Calculated properties

crystal & symmetry & method & result \\
\hline
As1 Hf1 Os1 & P-62m, hexagonal & r2SCAN meta-GGA & average QTAIM atomic volume of Hf 13.1 Å3; average QTAIM atomic volume of Os 18.9 Å3; average QTAIM atomic volume of As 16.7 Å3 \\
SrSi7P10 & P1 & r2SCAN meta-GGA & average QTAIM atomic volume of Sr 21.2 Å3; average QTAIM atomic volume of Si 8.8 Å3; average QTAIM atomic volume of P 28.4 Å3 \\
Cl6 Cr1 H2 & C2/c, monoclinic & r2SCAN+U+rVV10 & average QTAIM atomic volume of Cr 8.5 Å3; average QTAIM atomic volume of H 3.9 Å3; average QTAIM atomic volume of Cl 28.8 Å3 \\
KGdMgSe3 & Cmcm & r2SCAN+rVV10 & average QTAIM atomic volume of K 22.4 Å3; average QTAIM atomic volume of Gd 17.5 Å3; average QTAIM atomic volume of Mg 6.3 Å3; average QTAIM atomic volume of Se 41.5 Å3 \\
Al1 La5 Zn2 & I4/mcm, tetragonal & r2SCAN meta-GGA & average QTAIM atomic volume of La 28.8 Å3; average QTAIM atomic volume of Zn 28.9 Å3; average QTAIM atomic volume of Al 36.4 Å3 \\
Bi2 Li3 Se6 Y1 & C2/m, monoclinic & r2SCAN meta-GGA & average QTAIM atomic volume of Li 4.2 Å3; average QTAIM atomic volume of Y 15.3 Å3; average QTAIM atomic volume of Bi 22.9 Å3; average QTAIM atomic volume of Se 35.8 Å3 \\
Al1 Ba2 O1 Sr1 & P4/mmm, tetragonal & r2SCAN+rVV10 & average QTAIM atomic volume of Ba 30.0 Å3; average QTAIM atomic volume of Sr 22.1 Å3; average QTAIM atomic volume of Al 54.6 Å3; average QTAIM atomic volume of O 16.6 Å3 \\
As3 Cu1 Na3 & C2/m, monoclinic & r2SCAN meta-GGA & average QTAIM atomic volume of Na 9.5 Å3; average QTAIM atomic volume of Cu 17.5 Å3; average QTAIM atomic volume of As 33.0 Å3 \\
Ba2 Cl3 H1 & Ibam, orthorhombic & r2SCAN+rVV10 & average QTAIM atomic volume of Ba 26.6 Å3; average QTAIM atomic volume of H 13.9 Å3; average QTAIM atomic volume of Cl 31.3 Å3 \\
Al2 Co1 Ga1 & Cmcm, orthorhombic & r2SCAN meta-GGA & average QTAIM atomic volume of Co 21.2 Å3; average QTAIM atomic volume of Ga 15.6 Å3; average QTAIM atomic volume of Al 9.3 Å3 \\
Bi2 Cd1 Cs2 Mg1 & P-4m2, tetragonal & r2SCAN+rVV10 & average QTAIM atomic volume of Cs 41.9 Å3; average QTAIM atomic volume of Mg 8.8 Å3; average QTAIM atomic volume of Cd 26.1 Å3; average QTAIM atomic volume of Bi 53.3 Å3 \\
Pd8 Sr3 Y1 & R3m, rhombohedral & r2SCAN meta-GGA & average QTAIM atomic volume of Sr 17.6 Å3; average QTAIM atomic volume of Y 16.4 Å3; average QTAIM atomic volume of Pd 21.1 Å3 \\
Ca2NiGa3 & P63/mmc & r2SCAN meta-GGA & average QTAIM atomic volume of Ca 13.8 Å3; average QTAIM atomic volume of Ni 18.5 Å3; average QTAIM atomic volume of Ga 21.8 Å3 \\
CsMn(SeO4)2 & C2/m & r2SCAN meta-GGA & average QTAIM atomic volume of Cs 36.8 Å3; average QTAIM atomic volume of Mn 7.8 Å3; average QTAIM atomic volume of Se 8.5 Å3; average QTAIM atomic volume of O 16.3 Å3 \\
Bi6 Ni1 Pt1 & C2/m, monoclinic & r2SCAN+rVV10 & average QTAIM atomic volume of Ni 14.9 Å3; average QTAIM atomic volume of Pt 24.6 Å3; average QTAIM atomic volume of Bi 31.1 Å3 \\
Ag3 Al1 & Imm2, orthorhombic & r2SCAN meta-GGA & average QTAIM atomic volume of Ag 18.4 Å3; average QTAIM atomic volume of Al 11.6 Å3 \\
Ba2 Mg1 Sb2 & Ibam, orthorhombic & r2SCAN+rVV10 & average QTAIM atomic volume of Ba 31.6 Å3; average QTAIM atomic volume of Mg 7.5 Å3; average QTAIM atomic volume of Sb 58.3 Å3 \\
F3 Fr3 H12 N4 & I-43d, cubic & r2SCAN meta-GGA & average QTAIM atomic volume of Fr 39.8 Å3; average QTAIM atomic volume of N 19.9 Å3; average QTAIM atomic volume of H 3.0 Å3; average QTAIM atomic volume of F 16.3 Å3 \\
Mg4 Rh5 W1 & P4/mmm, tetragonal & r2SCAN meta-GGA & average QTAIM atomic volume of Mg 5.1 Å3; average QTAIM atomic volume of W 14.5 Å3; average QTAIM atomic volume of Rh 22.4 Å3 \\
Ba3 Bi4 & Fdd2, orthorhombic & r2SCAN+rVV10 & average QTAIM atomic volume of Ba 30.9 Å3; average QTAIM atomic volume of Bi 49.5 Å3 \\
RbSnICl2 & P21/m & r2SCAN+rVV10 & average QTAIM atomic volume of Rb 28.5 Å3; average QTAIM atomic volume of Sn 27.0 Å3; average QTAIM atomic volume of I 49.5 Å3; average QTAIM atomic volume of Cl 34.2 Å3 \\
Pd3 Sr1 & R-3m, rhombohedral & r2SCAN meta-GGA & average QTAIM atomic volume of Sr 17.7 Å3; average QTAIM atomic volume of Pd 19.9 Å3 \\
S2 Y4 Zn1 & Cmcm, orthorhombic & r2SCAN meta-GGA & average QTAIM atomic volume of Y 19.2 Å3; average QTAIM atomic volume of Zn 38.0 Å3; average QTAIM atomic volume of S 27.2 Å3 \\
Ca1 Pb5 Te6 & C2/m, monoclinic & r2SCAN+rVV10 & average QTAIM atomic volume of Ca 15.2 Å3; average QTAIM atomic volume of Pb 27.5 Å3; average QTAIM atomic volume of Te 42.4 Å3 \\